When a random solid solution of Co2Mn0.5Nb0.5Ga in No. 225 is calculated with r2SCAN, the average sphere-integrated spin moment magnitude per Co atom is 0.91 Bohr magnetons, the average sphere-integrated spin moment magnitude per Mn atom is 3.23 Bohr magnetons and the average sphere-integrated spin moment magnitude per Nb atom is 0.19 Bohr magnetons.